Calculated properties

Within r2SCAN+rVV10, WNi3P5 (space group C2/m) is found to have a cell volume V (36 atoms) of 491.0 Å³ and a volume per atom of 13.64 Å³.

Within SevenNet-0 (machine-learned potential), Mo2Pd5Ir (space group Amm2) is found to have a conventional cell volume of 242.9 Å³ and a number of formula units Z of 2.

In2SiS (space group I-42d) was studied in LDA, where its unit cell volume equals 417.7 Å³, its number of formula units Z equals 4 and its volume per atom equals 26.10 Å³.

Within r²SCAN, ScZrGe4 (space group Amm2) is found to have a volume of the unit cell of 219.7 Å³ and a number of formula units Z of 2.

Within r²SCAN, CuAuAg4 (space group C2/m) is found to have a unit cell volume of 197.1 Å³, a number of formula units Z of 2 and a volume per atom of 16.43 Å³.

Sr2Mg2ZnCu3Si4 (space group Cm) was studied in PBEsol, where its cell volume V (24 atoms) equals 436.1 Å³ and its volume per atom equals 18.17 Å³.

Within r²SCAN, Ca3Ni6SiB2 (space group R-3m) is found to have a unit cell volume (hexagonal axes, Z = 3) of 480.2 Å³.

BaSrSmGaS5 (space group Ima2) was studied in r²SCAN, where its cell volume V equals 866.9 Å³, its number of atoms in the cell equals 36 and its volume per atom equals 24.08 Å³.